formula; space group; case; method; result; measured
2H-molybdenum ditelluride; -; two-dimensional (2D) nanosheet, 2-layer; vdW-DF-cx; surface ionization potential (IP) 4.82 eV; MoTe2 (P63/mmc): surface ionisation energy = 4.9 eV ((0001) face, photoemission)
TaS2Cl2; P-1; -; DD-r²SCANH with spin-orbit coupling; calculated band gap Eg 2.99 eV; -